r²SCAN+rVV10 run on orthorhombic Ir1 Sb2 Sr1 in Immm, No. 71 finished: interband imaginary permittivity ε″ at 0.5 eV = 28, interband imaginary permittivity ε″ at 0.75 eV = 16, interband imaginary permittivity ε″ at 1 eV = 16, interband imaginary permittivity ε″ at 1.25 eV = 19, interband imaginary permittivity ε″ at 1.5 eV = 16, interband imaginary permittivity ε″ at 2 eV = 13